1. IrAl3 [Cmcm]: r2SCAN reflectance at 450 nm 49 %, reflectance at 550 nm 52 %, reflectance at 633 nm 53 %, reflectance at 650 nm 53 %